Calculated properties

HfZrSbP (P-6m2) | PET-MAD-S 1.6 (machine-learned potential) | heat of formation -1.20 eV/atom
chalcopyrite GaAgSe₂ (I4̄2d) | HSEsol | heat of formation -0.56 eV/atom; vs expt.: formation enthalpy = -239.4 kJ/mol (298 K, EMF)
CaPS₄ (P1̄) | r2SCAN+rVV10 | heat of formation -0.97 eV/atom
Ca₆GeO₈ (Fm3̄m) | r²SCAN | heat of formation -2.95 eV/atom